## ordered Sc2SbTe0.5Se0.5 (P2/m)
r²SCAN results
theoretical band gap: 0.00 eV

## P63/mmc Mg(10-11)/Pm-3m LaPd3(110) stack
r2SCAN+rVV10 results
work of interfacial separation: 2.97 J m⁻²
shortest interfacial contact distance: 2.53 Å
contact potential across the interface: -0.365 eV

## rock-salt RbF, on the r2SCAN structure
B3LYP results
theoretical Eg^dir: 8.01 eV
experimental value: band gap 10.3 eV (NaCl structure)

## GaAu2CaGe (P4/nmm)
r²SCAN results
remark: metallic, and in good metals electrons carry most of the heat
B/G: 3.68
longitudinal speed of sound: 3.54 km/s
shear-wave speed cs: 1.58 km/s
mean sound velocity vm: 1.79 km/s
Debye temperature: 195 K
theoretical minimum κL: 0.50 W m⁻¹ K⁻¹

## Ba3Os2RuRh3P6 (F222)
r²SCAN results
ΔHf: -1.05 eV atom⁻¹

## rutile GeO2 (P42/mnm), H_i–Al_Ge complex
r²SCAN results
binding energy (positive if bound) for Al_Ge[-1] + H_i[+1] -> (Al_Ge-H_i)[0]: 0.57 eV

## NbMnGa2 (P4/mmm)
r²SCAN results
interband part of Im ε(ω) at a photon energy of 3 eV: 15
interband part of Im ε(ω) at a photon energy of 5 eV: 11

## CaY2Ge2 (P4/mbm)
r²SCAN results
mean Ca Bader volume: 14.6 Å3
mean Y Bader volume: 20.2 Å3
mean Ge Bader volume: 32.6 Å3

## amorphous Ga2O3, Sb on Ga's site, mean over sites
HSE06 results
remark: this method failed its lab check; a learned potential made the glass
Hubbard correlation energy U_eff of the center with charge +1: -0.74 eV
Hubbard correlation energy U_eff of the center with charge 0: 2.40 eV

## ordered Sr0.5Ca0.5CO3 (Pmc21), Cl_O, site 2b at 0.5 0.15 0.88
r2SCAN with HSE06 band edges results
remark: further charges may be stable
number of unpaired spins in charge state +1: 0.00
number of unpaired spins in charge state 0: 1
number of unpaired spins in charge state -1: 0.00

## Pu3HgK2O12 (P-1)
r2SCAN+U results
E_VBM − E_VBM(opposite spin): 0.06 eV
opposite-spin CBM relative to the overall CBM: 0.15 eV

## Ti5O2 (C2/c)
r²SCAN results
stiffness coefficient c11: 333 GPa
stiffness coefficient c12: 108 GPa
stiffness coefficient c13: 90.0 GPa
stiffness coefficient c22: 293 GPa
stiffness coefficient c23: 140 GPa
stiffness coefficient c33: 289 GPa

## Im-3m Li(100)/F-43m AlP(100) stack
r2SCAN+rVV10 results
remark: this method failed a lab check: work of separation
work of interfacial separation: 2.03 J m⁻²

## WCaON2 (P1)
r²SCAN results
remark: signs depend on the cell's orientation
bare electronic contribution to r33: -5.23 pm/V
bare electronic contribution to r13: -2.61 pm/V
bare electronic contribution to r51: -2.84 pm/V
bare electronic contribution to r23: -1.58 pm/V
bare electronic contribution to r31: -0.60 pm/V
bare electronic contribution to r12: -0.39 pm/V

## CdMg2Se3 (Cc), (101) facet
r²SCAN results
surface energy: 0.49 J m⁻²

## Nb5Ca3Ba8O24 (I4/mmm)
r²SCAN results
magnetic moment per atom: 0.03 Bohr magnetons per atom

## V4Mg2B9 (R-3m), (0001) facet
r²SCAN results
surface energy: 0.56 J m⁻²

## Ir2NiMo (I4/mmm)
r²SCAN results
real relative permittivity (n² − k²) at 633 nm: 7.9
dielectric loss factor ε″ at 633 nm wavelength: 37

## Zn6Co6Sc (Immm)
r²SCAN results
Drude plasma energy ħΩ_p: 4.11 eV
vF,rms: 5.30 ×10⁵ m/s
figure of merit ρ0λ: 17.8 ×10⁻¹⁶ Ω m²
smallest intraband plasma frequency: 3.44 eV
maximum plasma frequency: 5.12 eV
ρλ product along the best axis: 13.2 ×10⁻¹⁶ Ω m²

## Sr6As2N (P21/c)
r2SCAN+rVV10 results
magnitude of e²qQ/h at the N site: 0.693 MHz
highest zero-field quadrupole resonance frequency of the N nuclei: 0.649 MHz

## Cu9Mn3Ce2As7 (P-6)
r2SCAN+DMFT at 600 K with a fixed double counting and no 4f levels on trivalent Ce, paramagnetic results
DMFT-calculated electronic gap of the paramagnet: 0.0 eV
equal-time local moment from DMFT: 3.99 Bohr magnetons
long-lived local magnetic moment (DMFT): 3.90 Bohr magnetons

## RbMg4SbBi2 (P4/mmm)
LDA results
remark: without LO-TO splitting
highest Γ-point phonon frequency: 268 1/cm

## ZnLiNa2Br5 (Cmc21)
r2SCAN+rVV10 results
splitting of the top two valence bands: 0.00 eV

## Ir2MgSc (P4/mmm)
r²SCAN results
atomic volume: 15.6 Å^3/atom